Calculated properties

r²SCAN+rVV10 gives lead chlorobromide (PbBrCl) (Pnma) an rms displacement u_rms of Cl along [100] at T = 298 K of 0.126 Å, a root-mean-square displacement of chlorine atoms along b at 298 K of 0.123 Å and a root mean square atomic displacement (Cl, ∥ c, 298 K) of 0.125 Å.

MACE-MPA-0 (machine-learned potential) gives NaSSeY (R3m) a cell volume per atom of 24.7 Å^3/atom.

r²SCAN predicts that HNaO7P2Zn (P-1) has a vibrational free energy at 50 K of 104 meV/atom, a vibrational free energy at 100 K of 102 meV/atom, a vibrational free energy at 200 K of 94 meV/atom, a vibrational free energy at 298 K of 80 meV/atom, a vibrational free energy at 600 K of 7 meV/atom and a vibrational free energy at 1000 K of -139 meV/atom.

HSE gives K2NaPdF6 (I4/mmm) a magnitude of the largest Pd magnetic moment within atomic spheres of 0.61 μ_B and a magnitude of the largest F magnetic moment within atomic spheres of 0.12 μ_B.

LDA predicts that VMo8 (I4/mmm) (+2.4% biaxial strain in the (001) plane, other dimensions held) has a density of states within about 0.2 eV of the Fermi energy of 0.578 states/eV per atom, an E_strain of 33.50 meV/atom and a mean biaxial stress (tension positive) of 14.34 GPa.

r²SCAN predicts that BaCaGe4 (Immm) has an interband ε2 at 0.5 eV of 44, an interband ε2 at 0.75 eV of 30, an interband ε2 at 1 eV of 17, an interband ε2 at 1.25 eV of 16, an interband ε2 at 1.5 eV of 9.7 and an interband ε2 at 2 eV of 8.6.

GGA-PBEsol gives FLa2NS (C2/m) a cell volume per atom of 20.9 Å^3/atom.

HSE gives InMoO6Sr2 (I4/mmm) a magnitude of the largest Mo magnetic moment within atomic spheres of 0.49 μ_B.

PBEsol+DMFT gives FeNi9V2 (Immm) a largest lasting magnetic moment of any d shell in the paramagnetic regime of 2.378 μ_B and a largest instantaneous d-shell magnetic moment of 2.648 μ_B.

GGA-PBEsol predicts that InO2Sc (R-3m) has a lowest zone-centre optic mode frequency (negative when imaginary) of 97.14 cm⁻¹.

SCAN+rVV10 gives Ge2Li (R-3m) (+2% uniaxial strain along [0001]) a density of states within about 0.2 eV of the Fermi energy of 0.345 states/eV per atom and a mean Fermi speed of 6.949 10⁵ m/s.

r²SCAN+rVV10 gives strontium perrhenate (SrRe2O8) (P-3m1) a ∂Eg/∂p of -70.1 meV/GPa, a calculated ∂Eg/∂(ln V) of 1.64 eV, a calculated direct-gap volume deformation potential aV of 1.64 eV and an incompressibility K of 23.4 GPa.